Computed values

Q: What does PET-OMat-S (machine-learned potential) give for Y2Sc5InN8 [C222]?
A: The unit cell volume (32 atoms) is 401.9 Å³ and the volume per atom is 12.56 Å³.

Task: estimate the LDA result for CdI2-type SnSe2.
Answer: unit cell volume 73.56 Å³ and number of atoms in the cell 3

Q: What does r2SCAN give for orthorhombic CaLa2O4 [Pnma, orthorhombic]?
A: The cell volume V (28 atoms) is 443.8 Å³ and the volume per atom is 15.85 Å³.

Task: estimate the PET-OMat-S (machine-learned potential) result for monoclinic Co2Pt2Ni7 [C2/m, monoclinic].
Answer: volume of the conventional unit cell 258.8 Å³ and number of formula units Z 2

Task: estimate the r2SCAN+rVV10 result for orthorhombic Cs2Cu2HfTe4 [C222, orthorhombic].
Answer: volume of the conventional unit cell 591.8 Å³ and number of formula units Z 2

Q: What does LDA give for orthorhombic Co4HfTaSi4 [Cmmm, orthorhombic]?
A: The unit cell volume (Z = 2) is 249.0 Å³.

Q: What does PET-OMat-S (machine-learned potential) give for rhombohedral Ta2CSi [R-3m, rhombohedral]?
A: The unit-cell volume (hexagonal axes) is 168.9 Å³ and the number of atoms in the cell is 12.

Task: estimate the LDA result for InN [P-6m2].
Answer: volume of the conventional unit cell (2 atoms) 25.21 Å³

Q: What does PET-MAD-S 1.6 (machine-learned potential) give for monoclinic Cd2Zn8S8TeSe [Pm, monoclinic]?
A: The unit cell volume is 436.7 Å³ and the number of formula units Z is 1.

Task: estimate the PBEsol result for rhombohedral SrAl2HfO6 [R32, rhombohedral].
Answer: conventional cell volume (hexagonal axes, 30 atoms) 306.4 Å³

Q: What does N12 give for trigonal Mn2RuC6As6 [P-31m, trigonal]?
A: The cell volume V is 307.0 Å³, the number of formula units Z is 1 and the volume per atom is 20.46 Å³.

Task: estimate the rev-vdW-DF2 result for tetragonal ZnSnGe2O4 [I4mm, tetragonal].
Answer: conventional cell volume 238.4 Å³ and number of formula units Z 2